{"compound": "tetragonal YNbO4", "method": "DFT-r2SCAN", "remark": "doubtful", "hole eff. mass (directional harmonic avg.) [m_e]": 2.101}
{"compound": "Nb4W4Mo3", "space_group": "C2/m", "method": "DFT-r2SCAN", "stiffness matrix element C44 [GPa]": 118, "stiffness matrix element C55 [GPa]": 121, "stiffness matrix element C66 [GPa]": 103, "stiffness matrix element C15 [GPa]": 21.4, "stiffness matrix element C25 [GPa]": -26.4, "stiffness matrix element C35 [GPa]": 3.1}
{"compound": "brannerite-type CdV2O6", "space_group": "C2/m", "system": "p-type conduction", "method": "r2SCAN + spin-orbit coupling", "peak τ-scaled power factor σS²/τ at room temperature under the constraint abs(S) ≥ 100 μV K⁻¹ [×10¹⁰ W/(m K² s)]": 15}
{"compound": "Cs2SiH6", "space_group": "Fm-3m", "system": "neutral H_{i}, 36 atoms per supercell, pure elements as reference", "method": "vdW-DF", "remark": "doubtful: it includes the strain energy of another functional's geometry", "E_f [eV]": 1.2}
{"compound": "Ca3FeN3", "space_group": "P63/m", "method": "DFT-r2SCAN", "ΔEf [eV per atom]": -0.9}
{"compound": "Cs2AgIrCl6", "space_group": "P-3m1", "method": "DFT-HSE06", "lowest optical phonon frequency at Γ (imaginary shown as negative) [1/cm]": 40.85}
{"compound": "CsBaVSe4", "space_group": "P21/m", "method": "r2SCAN+rVV10 shifted to the HSE06 gap", "calculated offset of the absorption onset above the band gap [eV]": 0.16, "optical absorption edge at 10 μm⁻¹ (direct transitions only) [eV]": 2.42, "linear absorption coefficient (direct transitions, 589 nm) [per μm]": 2.0, "theoretical maximum power conversion efficiency of a 0.5 μm thick solar cell from direct absorption [%]": 19.4}
{"compound": "Lu2NS", "space_group": "R3m", "method": "DFT-PBEsol", "lowest optical phonon frequency at Γ (imaginary shown as negative) [1/cm]": 115.5, "ρph(300 K) in the ab plane [micro-ohm cm]": 21.90, "phonon-induced electrical resistivity in the c direction at room temperature [micro-ohm cm]": 102.1, "electron-phonon coupling constant λ": 0.347, "electron mean free path (EMFP) at room temperature [nm]": 5.980}
{"compound": "monoclinic CaSi2O5", "method": "r2SCAN+rVV10", "C33 [GPa]": 388, "C44 [GPa]": 23.3, "C66 [GPa]": 96.5}
{"compound": "RbFe2Se3", "space_group": "Cmcm", "method": "DFT-HSE06", "calculated bandgap energy [eV]": 2.0}
{"compound": "C15H13ClN2O", "space_group": "P21", "method": "DFT-HSE06", "calculated bandgap energy [eV]": 4.2}
{"compound": "c-Hf3N4", "system": "p-type conduction", "method": "HSE06 + spin-orbit coupling", "peak τ-scaled power factor σS²/τ at 600 K under the constraint abs(S) ≥ 100 μV K⁻¹ [×10¹⁰ W/(m K² s)]": 18}
{"compound": "ZnGaF5", "space_group": "Immm", "system": "[100] axis strained uniaxially by -3%", "method": "DFT-HSE06", "remark": "doubtful: two programs disagree under PBEsol", "E_strain [meV per atom]": 8.288}
{"compound": "RbSmS2", "space_group": "R-3m", "method": "r2SCAN+rVV10", "remark": "4f levels left out", "distance to the convex hull [meV per atom]": 0.0, "ρ_calc [g/cc]": 4.42}
{"compound": "Na3Pb2TcO6", "space_group": "C2/m", "method": "DFT-r2SCAN", "atomic volume [Å³/atom]": 14}
{"compound": "HgCd3Se4", "space_group": "Pmn21", "system": "v_{Se}, under growth conditions most conducive to the defect, on the 2a site at (0, 0.83, 0.13)", "method": "r2SCAN+rVV10 with HSE06 band edges", "remark": "further charges may be stable", "energy of formation for net charge +2 with the electron chemical potential at the VBM [eV]": 0.41, "energy of formation for net charge 0 with the electron chemical potential at the VBM [eV]": 1.55}
{"compound": "MnCo5Ga2", "space_group": "I4/mmm", "method": "MS-PBEl", "total magnetic moment per atom [Bohr magnetons per atom]": 1.3}
{"compound": "BaSr3Bi2O", "space_group": "I4mm", "method": "r2SCAN + spin-orbit coupling", "remark": "The undoped crystal's own electrons and holes change the coefficient by 10 μV/K or more up to 10¹⁹ per cm³ at 900 K, and the second set's often at heavier doping and lower temperature too. Those values hang on the gap, and on giving electrons and holes the same relaxation time. r2SCAN usually makes a gap too narrow. HSE06 gives these bands a gap of 0.68 eV", "S_undoped(300 K) [uV/K]": 51, "S_undoped(600 K) [uV/K]": 18, "S_undoped(900 K) [uV/K]": 0}
{"compound": "Y2Mo3O12", "space_group": "P-421m", "system": "O_{i}", "method": "r2SCAN with HSE06 band edges", "ZPL energy for hole capture by the -1 charge state [eV]": 3.00, "E_rel (h⁺ capture at q = -1) [eV]": 2.33}
{"compound": "MgCdZn2Se3S", "space_group": "Cm", "method": "MACE-MPA-0+D3(BJ) (machine-learned potential)", "bulk elastic modulus [GPa]": 57}
{"compound": "CsCuPaS4", "space_group": "P21/m", "method": "r2SCAN+rVV10", "mean atoms-in-molecules (AIM) basin volume for Cs [Å3]": 35.2, "mean atoms-in-molecules (AIM) basin volume for Cu [Å3]": 12.1, "mean atoms-in-molecules (AIM) basin volume for Pa [Å3]": 18.2, "mean atoms-in-molecules (AIM) basin volume for S [Å3]": 25.8}
{"compound": "La5Ru2Bi", "space_group": "I4/mcm", "method": "DFT-r2SCAN", "imaginary dielectric function ε2 (interband only) at 0.5 eV": 77, "imaginary dielectric function ε2 (interband only) at 0.75 eV": 42, "imaginary dielectric function ε2 (interband only) at 1 eV": 22, "imaginary dielectric function ε2 (interband only) at 1.25 eV": 17, "imaginary dielectric function ε2 (interband only) at 1.5 eV": 16, "imaginary dielectric function ε2 (interband only) at 2 eV": 18}
{"compound": "Ce3Ti2N6", "space_group": "I4/mmm", "method": "DFT-HSE06", "maximum absolute local magnetic moment on Ce (atomic-sphere integration) [Bohr magnetons]": 0.90}
{"compound": "Ca2ZnN2(001)/hexagonal MoTe2(0001)", "method": "r2SCAN+rVV10", "separation work [J m-2]": 0.51, "shortest nearest-neighbor distance across the interface [angstrom]": 3.30, "dipole potential step across the interface [eV]": -1.96}
{"compound": "Mn2Fe", "space_group": "Cmcm", "method": "DFT-r2SCAN", "g(EF) [per eV per atom]": 0.47}
{"compound": "LaRhCuZn", "space_group": "Pmma", "method": "r2SCAN+rVV10", "total magnetic moment per atom [Bohr magnetons per atom]": 0.0}
{"compound": "ScRhCu4", "space_group": "F-43m", "method": "DFT-r2SCAN", "cell parameter a [angstrom]": 6.816}
{"compound": "Pm-3m SrHg(110) on P-4m2 HgCdTe2(100) [zincblende (110)]", "method": "r2SCAN+rVV10", "shortest nearest-neighbor distance across the interface [angstrom]": 2.83, "dipole potential step across the interface [eV]": -1.86}
{"compound": "Mo3Si4", "space_group": "I4/mmm", "method": "r2SCAN, for the best-conducting or the mean polarisation", "remark": "above a zero of ε1 at 0.67 eV that is too damped to count", "Epl of the lowest plasmon mode (best-conducting or average polarization) [eV]": 22.07}
{"compound": "Hf5NbIn2", "space_group": "C2/m", "system": "Sn_{In}, 1/8 substitution", "method": "DFT-HSE06", "average DOS within approximately ±0.4 eV of the Fermi level [states/eV per atom]": 0.581}
{"compound": "YGaSn", "space_group": "P3m1", "method": "DFT-r2SCAN", "atomic volume [Å³/atom]": 24}
{"compound": "Fr5RbH6", "space_group": "C2/m", "method": "r2SCAN+rVV10", "distance to the convex hull [meV per atom]": 5, "ρ_calc [g/cc]": 5.26, "formation energy per atom including spin-orbit coupling [eV per atom]": -0.235}